First-principles data

Ag3CoF6 in C2/m / r2SCAN+U / unit cell volume (20 atoms): 268.6 Å³
CuIrSnZn in I4̄m2, No. 119 / hybrid DFT (HSE06) / volume of the unit cell (Z = 2): 120.5 Å³ / volume per atom: 15.06 Å³
SrTiO₃ (strontium titanate) in P6₃/mmc, No. 194 / r2SCAN+D3(BJ) / volume of the conventional unit cell: 366.3 Å³ / number of formula units Z: 6
ZrPdGe in P-6m2 / hybrid DFT (HSE06) / cell volume V (3 atoms): 51.16 Å³
Au₂InSn₃ in P6̄m2, No. 187 / SOGGA / unit-cell volume: 137.9 Å³ / number of atoms in the cell: 6
Cu (copper) in R3̄m, No. 166 / HSE12 / unit cell volume (hexagonal axes): 108.2 Å³ / number of atoms in the cell: 9
Be₃Cd₅S₈ in R3m, No. 160 / DFT (r2SCAN) / cell volume (hexagonal axes, Z = 3): 1010 Å³
AlPTi₃ in Cmcm, No. 63 / DFT (PBEsol) / unit cell volume: 326.7 Å³ / number of atoms in the cell: 20 / volume per atom: 16.34 Å³
Cl₄F₂Rb₂Sn in C2/m, No. 12 / r2SCAN+rVV10 / conventional cell volume (Z = 2): 437.4 Å³ / volume per atom: 24.30 Å³
W3MoC4 in Imm2 / DFT (r2SCAN) / unit cell volume (16 atoms): 166.4 Å³
As₃B₂In₄Sb₃ in P4̄m2, No. 115 / PET-MAD-S 1.6 (machine-learned potential) / conventional cell volume: 306.7 Å³ / number of formula units Z: 1
Ga2Y3N5 in R3m / DFT (r2SCAN) / unit cell volume (hexagonal axes, Z = 3): 465.6 Å³
ScInS3 in Cmc21 / DFT (r2SCAN) / unit-cell volume: 481.8 Å³ / number of atoms in the cell: 20
Ni₂Pd₅Sb in I4/mmm, No. 139 / DFT (r2SCAN) (remark: doubtful) / volume of the unit cell: 233.5 Å³ / number of atoms in the cell: 16
GeSi₅Ti₃ in I4mm, No. 107 / SevenNet-l3i5 (machine-learned potential) / cell volume V: 263.5 Å³ / number of atoms in the cell: 18
CuNi₂Sn in P6₃/mmc, No. 194 / DFT (r2SCAN) / conventional cell volume: 110.6 Å³ / number of atoms in the cell: 8